DFT results

Crystal & Space group & Case & Functional & Result \\
\hline
potassium strontium vanadate (KSrVO4) & P2_12_12_1, orthorhombic & - & r²SCAN & vibrational entropy at 50 K 14.0 J/(mol K); vibrational entropy at 100 K 51.8 J/(mol K); vibrational entropy at 200 K 119.7 J/(mol K); vibrational entropy at 298 K 170.8 J/(mol K); vibrational entropy at 600 K 276.5 J/(mol K); vibrational entropy at 1000 K 361.2 J/(mol K) \\
AlIn2Zr & I4/mmm, tetragonal & - & r²SCAN & E_hull 54 meV per atom; energy of cohesion 3.87 eV atom⁻¹; total density of states (TDOS) at EF 0.30 per eV per atom; unenhanced Sommerfeld coefficient γ 2.84 mJ/(mol K²); volumetric mass density 7.00 g/cm³ \\
Nb2Ti4C3As3 & C2/c, monoclinic & - & r²SCAN & E_hull 0.0 meV per atom; energy of cohesion 6.21 eV atom⁻¹; total density of states (TDOS) at EF 0.39 per eV per atom; unenhanced Sommerfeld coefficient γ 10.9 mJ/(mol K²); volumetric mass density 6.49 g/cm³ \\
Cu2CoCl5 & Cm & - & r2SCAN+U+rVV10 & E_hull 97 meV per atom; total density of states (TDOS) at EF 0.03 per eV per atom; unenhanced Sommerfeld coefficient γ 0.56 mJ/(mol K²); volumetric mass density 3.49 g/cm³ \\
FeNb3Se8S2 & Pm & - & r2SCAN+rVV10 & E_hull 27 meV per atom; energy of cohesion 4.56 eV atom⁻¹; total density of states (TDOS) at EF 0.30 per eV per atom; unenhanced Sommerfeld coefficient γ 9.9 mJ/(mol K²); volumetric mass density 5.73 g/cm³ \\
AgPd2Y & Fm-3m, cubic & - & r²SCAN & E_hull 88 meV per atom; energy of cohesion 4.42 eV atom⁻¹; total density of states (TDOS) at EF 0.51 per eV per atom; unenhanced Sommerfeld coefficient γ 4.84 mJ/(mol K²); volumetric mass density 9.24 g/cm³ \\
Bi2Ca3Te6 & R-3m, rhombohedral & - & r2SCAN+rVV10 & vibrational entropy at 50 K 88 J/(mol K); vibrational entropy at 100 K 217 J/(mol K); vibrational entropy at 200 K 385 J/(mol K); vibrational entropy at 298 K 491 J/(mol K); vibrational entropy at 600 K 680 J/(mol K); vibrational entropy at 1000 K 820 J/(mol K) \\
Sr2AgIn3 & Cm & - & r²SCAN & E_hull 9 meV per atom; energy of cohesion 2.81 eV atom⁻¹; total density of states (TDOS) at EF 0.50 per eV per atom; unenhanced Sommerfeld coefficient γ 7.08 mJ/(mol K²); volumetric mass density 6.06 g/cm³ \\
FeCo4 & I4/m & - & r²SCAN & E_hull 7 meV per atom; energy of cohesion 4.80 eV atom⁻¹; total density of states (TDOS) at EF 0.73 per eV per atom; unenhanced Sommerfeld coefficient γ 8.55 mJ/(mol K²); volumetric mass density 8.70 g/cm³ \\
IrNiTe4 & P2/m, monoclinic & - & r2SCAN+rVV10 & E_hull 5 meV per atom; energy of cohesion 4.04 eV atom⁻¹; total density of states (TDOS) at EF 0.33 per eV per atom; unenhanced Sommerfeld coefficient γ 4.62 mJ/(mol K²); volumetric mass density 8.91 g/cm³; E_form (SOC) -0.280 eV atom⁻¹ \\
Ba3Mg4Ge4 & Immm & - & r²SCAN & E_hull 57 meV per atom; energy of cohesion 3.14 eV atom⁻¹; total density of states (TDOS) at EF 0.07 per eV per atom; unenhanced Sommerfeld coefficient γ 1.9 mJ/(mol K²); volumetric mass density 4.55 g/cm³ \\
SnCoCeH2 & P6_3/mmc, hexagonal & - & r²SCAN & E_hull 46 meV per atom; energy of cohesion 3.80 eV atom⁻¹; total density of states (TDOS) at EF 0.74 per eV per atom; unenhanced Sommerfeld coefficient γ 8.70 mJ/(mol K²); volumetric mass density 7.54 g/cm³; E_form (SOC) -0.474 eV atom⁻¹ \\
GaAg7Sr2 & P-4m2, tetragonal & - & r²SCAN & E_hull 91 meV per atom; energy of cohesion 2.81 eV atom⁻¹; total density of states (TDOS) at EF 0.36 per eV per atom; unenhanced Sommerfeld coefficient γ 8.5 mJ/(mol K²); volumetric mass density 7.22 g/cm³ \\
IrGaV6 & F4_132, cubic & superlattice period 2 + 2 & PBEsol+DMFT & Sommerfeld parameter γ 24.888 mJ/(mol K²) \\
Ag2ZrSc3 & P4/mmm, tetragonal & - & r²SCAN & E_hull 22 meV per atom; energy of cohesion 4.09 eV atom⁻¹; total density of states (TDOS) at EF 0.87 per eV per atom; unenhanced Sommerfeld coefficient γ 12.30 mJ/(mol K²); volumetric mass density 5.77 g/cm³ \\
Cu6LaGe2 & P4/mmm, tetragonal & - & r²SCAN & E_hull 69 meV per atom; energy of cohesion 4.16 eV atom⁻¹; total density of states (TDOS) at EF 0.35 per eV per atom; unenhanced Sommerfeld coefficient γ 7.38 mJ/(mol K²); volumetric mass density 8.05 g/cm³ \\
Ag8VS6 & Pmn21 & - & r²SCAN & E_hull 14 meV per atom; energy of cohesion 3.33 eV atom⁻¹; total density of states (TDOS) at EF 0.11 per eV per atom; unenhanced Sommerfeld coefficient γ 4.1 mJ/(mol K²); volumetric mass density 6.11 g/cm³ \\
NiFeS4 & P21/c & - & PBEsol+DMFT at 600 K with a fixed double counting & relative DMFT spectral weight of the magnetic ions at the poorer gap edge (taken as 0 for no gap or a gap set by a wide band) 0.00 %; electronic heat capacity coefficient by DMFT 18.6 mJ/(mol K²) \\
MnP-type nickel germanide (NiGe) & - & - & r2SCAN, quasi-harmonic to first order, at constant pressure, with the electrons' part, if any & heat capacity at constant pressure at 300 K (r2SCAN) 48.0 J/(mol K) \\
SrPd2Ag & R-3m & - & r²SCAN & E_hull 1 meV per atom; energy of cohesion 3.72 eV atom⁻¹; total density of states (TDOS) at EF 0.30 per eV per atom; unenhanced Sommerfeld coefficient γ 2.84 mJ/(mol K²); volumetric mass density 8.38 g/cm³ \\
Sc3YAs4 & Cmmm, orthorhombic & - & r²SCAN & E_hull 21 meV per atom; energy of cohesion 5.09 eV atom⁻¹; total density of states (TDOS) at EF 0.10 per eV per atom; unenhanced Sommerfeld coefficient γ 2.00 mJ/(mol K²); volumetric mass density 5.04 g/cm³ \\
Am3Si4 & Immm, orthorhombic & - & r²SCAN & E_hull 0.0 meV per atom; energy of cohesion 4.26 eV atom⁻¹; total density of states (TDOS) at EF 0.60 per eV per atom; unenhanced Sommerfeld coefficient γ 9.94 mJ/(mol K²); volumetric mass density 9.14 g/cm³; E_form (SOC) -0.637 eV atom⁻¹ \\
Al7GaO12 & R-3, rhombohedral & - & r²SCAN & V(300 K) 8.74 Å^3/atom; density ρ at T = 300 K 4.28 g/cm³; B_static 253 GPa; bulk modulus K at T = 0 K 246 GPa; bulk modulus K at T = 300 K 244 GPa; Cp(300 K) 328 J/(mol K) \\
Fe4MnSiB2 & I4/mcm, tetragonal & - & r²SCAN & vibrational entropy at 50 K 4.0 J/(mol K); vibrational entropy at 100 K 28.8 J/(mol K); vibrational entropy at 200 K 95.2 J/(mol K); vibrational entropy at 298 K 153.6 J/(mol K); vibrational entropy at 600 K 277.6 J/(mol K); vibrational entropy at 1000 K 376.0 J/(mol K) \\
Al2Au3Cu & C2/m, monoclinic & - & r²SCAN & E_hull 43 meV per atom; energy of cohesion 3.83 eV atom⁻¹; total density of states (TDOS) at EF 0.27 per eV per atom; unenhanced Sommerfeld coefficient γ 3.84 mJ/(mol K²); volumetric mass density 12.34 g/cm³; E_form (SOC) -0.292 eV atom⁻¹ \\
Cr(PO4)F & C2/c & - & r2SCAN+U & CV at 50 K 12.6 J/(mol K); CV at 100 K 40.6 J/(mol K); CV at 200 K 87.5 J/(mol K); CV at 298 K 116.2 J/(mol K); CV at 600 K 153.3 J/(mol K); CV at 1000 K 165.9 J/(mol K) \\
Cu2ZnSnSe2S2 & Fmm2 & - & r2SCAN, harmonic, at constant volume & r2SCAN harmonic phonon heat capacity at 298 K 186.4 J/(mol K) \\
IrNd2K2O7 & R-3c, rhombohedral & - & r²SCAN & CV at 50 K 58 J/(mol K); CV at 100 K 127 J/(mol K); CV at 200 K 208 J/(mol K); CV at 298 K 246 J/(mol K); CV at 600 K 283 J/(mol K); CV at 1000 K 293 J/(mol K) \\
MoSi2C3 & Cmc2_1, orthorhombic & - & PBEsol+DMFT & Sommerfeld parameter γ 7.782 mJ/(mol K²) \\
NbBaO2N & P4mm, tetragonal & - & r²SCAN & vibrational entropy at 50 K 9.0 J/(mol K); vibrational entropy at 100 K 32.0 J/(mol K); vibrational entropy at 200 K 78.0 J/(mol K); vibrational entropy at 298 K 114.5 J/(mol K); vibrational entropy at 600 K 191.0 J/(mol K); vibrational entropy at 1000 K 252.0 J/(mol K) \\
GaPt2Sr2 & C2/c, monoclinic & - & r²SCAN & E_hull 0.0 meV per atom; energy of cohesion 4.50 eV atom⁻¹; total density of states (TDOS) at EF 0.24 per eV per atom; unenhanced Sommerfeld coefficient γ 2.85 mJ/(mol K²); volumetric mass density 8.98 g/cm³; E_form (SOC) -0.915 eV atom⁻¹ \\
LaYO2Se & P21/m & - & r²SCAN & CV at 50 K 28.5 J/(mol K); CV at 100 K 60.5 J/(mol K); CV at 200 K 94.0 J/(mol K); CV at 298 K 108.0 J/(mol K); CV at 600 K 120.0 J/(mol K); CV at 1000 K 123.0 J/(mol K) \\